Y6Au5Sn (Cmmm); r2SCAN; perceptual lightness L* 73; CIELAB red-green coordinate a* -1; b* value 4; colour coordinate C* (CIELAB) 4
monoclinic Ba2Bi2In2Sb (C2/m); r²SCAN+rVV10; perceptual lightness L* 75; CIELAB red-green coordinate a* 2; b* value 0.00; colour coordinate C* (CIELAB) 2
γ-Co2Zn11; r2SCAN; perceptual lightness L* 82; CIELAB red-green coordinate a* 1; b* value -1; colour coordinate C* (CIELAB) 2
Ag3GaAl6 (P-3m1); r2SCAN; perceptual lightness L* 93; CIELAB red-green coordinate a* 0.00; b* value -1; colour coordinate C* (CIELAB) 1
tetragonal As3GeNi4Sr2 (P-4m2); r2SCAN; perceptual lightness L* 74; CIELAB red-green coordinate a* -1; b* value 25; colour coordinate C* (CIELAB) 25
orthorhombic Al4HfNi (Cmcm); r2SCAN; perceptual lightness L* 82; CIELAB red-green coordinate a* -1; b* value 0.00; colour coordinate C* (CIELAB) 1
tetragonal In2LaPtRh (P4/nmm); r2SCAN; perceptual lightness L* 77; CIELAB red-green coordinate a* -3; b* value 5; colour coordinate C* (CIELAB) 6
tetragonal Co2MgTi (P4/mmm); r2SCAN; perceptual lightness L* 79; CIELAB red-green coordinate a* -1; b* value 4; colour coordinate C* (CIELAB) 4
tetragonal MnNi6Zr (P4/mmm); r2SCAN; perceptual lightness L* 82; CIELAB red-green coordinate a* -1; b* value 2; colour coordinate C* (CIELAB) 2
tetragonal GaSb2Zn (I-42d); r²SCAN+rVV10; perceptual lightness L* 53; CIELAB red-green coordinate a* -9; b* value -14; colour coordinate C* (CIELAB) 16
cubic tin telluride (Pm-3m); r²SCAN+rVV10; perceptual lightness L* 79; CIELAB red-green coordinate a* -3; b* value -12; colour coordinate C* (CIELAB) 12
YBi2 (I4/mcm); r²SCAN+rVV10; perceptual lightness L* 77; CIELAB red-green coordinate a* 0.00; b* value 0.00; colour coordinate C* (CIELAB) 0.00
tetragonal BiO2Sc2 (I4/mmm); r2SCAN; perceptual lightness L* 64; CIELAB red-green coordinate a* -6; b* value 0.00; colour coordinate C* (CIELAB) 6
trigonal F6Hg3P (P-31m); r2SCAN; perceptual lightness L* 85; CIELAB red-green coordinate a* 0.00; b* value 2; colour coordinate C* (CIELAB) 2
ZnGa3Sn (P21/m); r2SCAN; perceptual lightness L* 92; CIELAB red-green coordinate a* 0.00; b* value 1; colour coordinate C* (CIELAB) 1
rhombohedral Al3Rh4Y (R-3m); r2SCAN; perceptual lightness L* 76; CIELAB red-green coordinate a* -1; b* value 4; colour coordinate C* (CIELAB) 4
Li2ZrSnSe4 (P2/m); r2SCAN; perceptual lightness L* 62; CIELAB red-green coordinate a* 11; b* value 1; colour coordinate C* (CIELAB) 11
monoclinic La4PSSb2 (P2/m); r²SCAN+rVV10; perceptual lightness L* 63; CIELAB red-green coordinate a* -1; b* value -4; colour coordinate C* (CIELAB) 4
tetragonal MgRh4SnZn2 (P4/mmm); r2SCAN; perceptual lightness L* 78; CIELAB red-green coordinate a* -2; b* value 1; colour coordinate C* (CIELAB) 2
tetragonal AuRhSc2 (P4/mmm); r2SCAN; perceptual lightness L* 69; CIELAB red-green coordinate a* 5; b* value 13; colour coordinate C* (CIELAB) 14
cubic CuRhYZr (F-43m); r2SCAN; perceptual lightness L* 74; CIELAB red-green coordinate a* 0.00; b* value 13; colour coordinate C* (CIELAB) 13
monoclinic Sc2Se4Zr (C2/m); r2SCAN; perceptual lightness L* 53; CIELAB red-green coordinate a* 3; b* value -11; colour coordinate C* (CIELAB) 11
Ca3Pt8Au (R3m); r2SCAN; perceptual lightness L* 80; CIELAB red-green coordinate a* 1; b* value 3; colour coordinate C* (CIELAB) 3
cubic Cd4F12Na3 (Im-3); r2SCAN; perceptual lightness L* 8; CIELAB red-green coordinate a* 21; b* value -4; colour coordinate C* (CIELAB) 21
orthorhombic NiPd6Ti2 (Fmmm); r2SCAN; perceptual lightness L* 81; CIELAB red-green coordinate a* 1; b* value -4; colour coordinate C* (CIELAB) 4
orthorhombic B2MnTa2 (Immm); r2SCAN; perceptual lightness L* 77; CIELAB red-green coordinate a* 2; b* value 7; colour coordinate C* (CIELAB) 7
NdTl (Pm-3m); r2SCAN; perceptual lightness L* 83; CIELAB red-green coordinate a* -1; b* value 2; colour coordinate C* (CIELAB) 2
orthorhombic Ca2Ir2Sn (Immm); r2SCAN; perceptual lightness L* 73; CIELAB red-green coordinate a* 5; b* value 3; colour coordinate C* (CIELAB) 6
PdAu3Zn4 (Pmma); r2SCAN; perceptual lightness L* 87; CIELAB red-green coordinate a* 13; b* value 19; colour coordinate C* (CIELAB) 23
tetragonal Al4Pt3SiSr2 (P-4m2); r2SCAN; perceptual lightness L* 86; CIELAB red-green coordinate a* -5; b* value 8; colour coordinate C* (CIELAB) 9
tetragonal Ba2Bi2In (P4/mbm); r²SCAN+rVV10; perceptual lightness L* 70; CIELAB red-green coordinate a* 0.00; b* value -4; colour coordinate C* (CIELAB) 4
cubic AlCu2Mg3 (Fd-3m); r2SCAN; perceptual lightness L* 91; CIELAB red-green coordinate a* 0.00; b* value 3; colour coordinate C* (CIELAB) 3